{"formula": "Cd4SbAsBr2", "sg": "I-4", "xc": "GGA-PBEsol", "E_f [eV per atom]": -0.3}
{"formula": "KI", "sg": "Fm-3m", "xc": "r²SCAN+rVV10", "incompressibility [GPa]": 14, "measured": "bulk modulus = 12.3 GPa (single crystal, 298 K, from single-crystal elastic constants)"}
{"formula": "CrMg6N5", "sg": "P6_3/mcm", "xc": "r²SCAN", "E_f [eV per atom]": -0.8}
{"formula": "V2Se", "sg": "P4/nmm", "case": "freestanding sheet, 3L", "xc": "rVV10", "cleavage energy Ecl [J/m^2]": 0.6}
{"formula": "Sc4Pd2CuAu", "sg": "R-3m", "xc": "r²SCAN", "CIELAB lightness": 68, "a*": 16, "CIELAB b* (+ yellow, − blue)": 21, "CIE 1976 a,b chroma": 27}
{"formula": "InBaKF6", "sg": "P-31c", "xc": "HSE", "calculated electronic band gap [eV]": 7.5}
{"formula": "CaMn(BO3)2", "sg": "R-3", "xc": "r²SCAN+U", "max. phonon frequency [cm-1]": 1355, "highest zone-center longitudinal optical phonon frequency [cm-1]": 1340, "centroid of the phonon DOS [cm-1]": 545, "Debye temperature from the first moment of the phonon density of states [K]": 1045, "maximum phonon gap [cm-1]": 237, "zero-point energy [meV/atom]": 101.3}
{"formula": "CuMnP2O8", "sg": "P2_1/m", "case": "T = 600 K", "xc": "r²SCAN+U", "grain-interior phonon thermal conductivity parallel to a at 100 nm grain size [W/m·K]": 0.85, "grain-interior phonon thermal conductivity parallel to b at 100 nm grain size [W/m·K]": 2.4, "lattice thermal conductivity along the c axis within a single 100 nm grain [W/m·K]": 1.8}
{"formula": "RbMnVI6", "sg": "C2", "xc": "r²SCAN+U+rVV10", "Weiss temperature θW [K]": 16}
{"formula": "Sn2Co2VTa", "sg": "Pm", "xc": "r²SCAN", "Sn 5s PDOS per atom integrated over occupied states": 1.4, "barycentre of the filled part of the Sn 5s band referenced to the valence band edge Ev [eV]": -7.73, "Sn 5p PDOS per atom integrated over occupied states": 3.1, "barycentre of the filled part of the Sn 5p band referenced to the valence band edge Ev [eV]": -2.76}
{"formula": "AlBa3Sb3 (001) surface", "sg": "Cmce", "xc": "r²SCAN", "E_surf [J/m^2]": 0.3}
{"formula": "Sn2ZnBeAs4", "sg": "I-4", "xc": "phonons at Γ and the response to a field (r²SCAN)", "DC dielectric constant specified in the AMSET settings": 14.4, "effective polar phonon frequency in energy units [meV]": 28}
{"formula": "WN(10-10)/Sb2AsS2(20-1) stack", "xc": "r²SCAN+rVV10", "shortest interfacial contact distance [angstrom]": 2.99, "dipole-induced potential shift at the interface [eV]": 0.73}
{"formula": "Al2Ag3Yb", "sg": "Cmmm", "xc": "r²SCAN", "spectral width of the indefinite-permittivity range [eV]": 0.00, "average interband contribution to Im(ε) in the 800–2500 nm range": 40}
{"formula": "Fe8Al", "sg": "I4/mmm", "xc": "GGA-PBEsol", "bulk resistivity at room temperature [micro-ohm cm]": 19}
{"formula": "Sb2AsSe2", "sg": "C2/m", "xc": "r²SCAN+D4", "elongation ratio of the Wulff shape": 1.06, "flatness of the crystal's equilibrium form": 1.82, "surface area fraction of the dominant form on the equilibrium crystal shape [%]": 41, "area-weighted mean surface energy from the Wulff construction [J/m^2]": 0.37, "formation energy at a particle size of 5 nm [eV per atom]": -0.111, "Wadell sphericity of the Wulff polyhedron": 0.87}
{"formula": "PbRb3F7", "sg": "Cm", "xc": "r²SCAN", "E_f [eV per atom]": -2.7}
{"formula": "Ga2Ni3Te2", "sg": "R-3m", "xc": "r²SCAN", "Fermi-level DOS projected onto Ni 3d orbitals (per eV per Ni atom)": 0.50, "Fermi-level DOS projected onto Ga 4s orbitals (per eV per Ga atom)": 0.23, "Fermi-level DOS projected onto Ga 4p orbitals (per eV per Ga atom)": 0.20, "Fermi-level DOS projected onto Te 5s orbitals (per eV per Te atom)": 0.014, "Fermi-level DOS projected onto Te 5p orbitals (per eV per Te atom)": 0.36}
{"formula": "IrRh2V", "sg": "Amm2", "xc": "r²SCAN", "CIELAB lightness": 88, "a*": -1, "CIELAB b* (+ yellow, − blue)": -1, "CIE 1976 a,b chroma": 2}
{"formula": "Al4GaN2As3", "sg": "R3m", "case": "(0001) biaxial strain, ε = +0.75%", "xc": "PET-MAD-S 1.6 (machine-learned potential)", "remark": "without LO-TO splitting", "highest phonon wavenumber at q = 0 (without LO–TO splitting) [cm-1]": 733}
{"formula": "Pd12Ta", "sg": "Im-3", "xc": "r²SCAN", "magnetization M [μB/atom]": 0.0}
{"formula": "Cu3Ni", "sg": "P4/mmm", "xc": "r²SCAN", "resistivity × MFP, worst axis [×10⁻¹⁶ Ω m²]": 8.57}
{"formula": "HfAs", "sg": "Fm-3m", "xc": "r²SCAN", "E_f [eV per atom]": -1.1}
{"formula": "tetragonal BiOI", "sg": "P4/nmm", "case": "using the r2SCAN-rVV10 relaxed structure", "xc": "r²SCAN0", "calculated minimum direct band gap [eV]": 3.53, "measured": "smallest direct gap = 1.94 eV (298 K, optical absorption)"}